Simulation summary

r²SCAN+rVV10 gives YScO$_3$ (001) [Pnma] deposited on Nb (110) [Im-3m] (remark: carriers leaked into the film; this method missed its lab check) an electronic contribution to the film's out-of-plane dielectric constant of 4.44. r²SCAN+rVV10 gives Yb (100) [Fm-3m] deposited on Y$_2$C$_3$ (100) [I-43d] a work per unit area to separate the interface into two free surfaces of 1.98 J/m^2, a smallest cross-interface atomic separation of 2.49 Å and a contact potential V$_c$ of -1.03 eV. r²SCAN+rVV10 gives KTlGe$_2$H$_6$ (Pm) an atomic volume of 16.3 Å^3/atom. PBEsol predicts that Sr2Ca2SbBiO (I4mm) (remark: without LO-TO splitting) has a highest phonon wavenumber at q = 0 (without LO–TO splitting) of 287 cm⁻¹. HSE06 predicts that Mn2GaSe4 (Fd-3m) has a theoretical energy gap of 0.00 eV. HSE06 gives RbZn2(SeO3)2(OH) (P-1) a theoretical energy gap of 5.82 eV. r²SCAN+rVV10 gives a (010) slab of ordered SnSe$_{0.5}$S$_{0.5}$ (Pmc2$_1$) a surface energy γ of 0.36 J/m^2. HSE06 + SOC gives positive charge carriers (holes) in AlNbO$_4$ (C2/m) (remark: The holes are so heavy that they may hop rather than move in bands, which the calculation assumes) a largest ratio of power factor to scattering time at 300 K of 5.4 ×10¹⁰ W/(m K² s), a largest ratio of power factor to scattering time at 600 K of 5.5 ×10¹⁰ W/(m K² s) and a largest ratio of power factor to scattering time at 900 K of 5.0 ×10¹⁰ W/(m K² s). r²SCAN with HSE06 band edges gives the point defect $\mathrm{Al_{Zn}}$ in ZnWO$_4$ (P2/c) (remark: further charges may be stable) a number of unpaired electrons in the +1 charge state of 0.00 and a number of unpaired electrons in the 0 charge state of 1. r2SCAN gives a (010) slab of SrHfO$_3$ (Cmcm) (O-terminated, with Hf$_2$O$_2$ beneath, from the bulk band edges) a surface EA of 1.39 eV. DD-RSH-CAM predicts that the point defect $\mathrm{Zr_{La}}$ in KLaTe$_2$ (R-3m) (remark: further charges may be stable) has a (+/0) defect level above the top of the valence band of 1.89 eV and a (+/0) defect level below the bottom of the conduction band of 0.67 eV. r2SCAN gives Sc3Re2Si4 (C2/c) a bulk modulus of 152 GPa.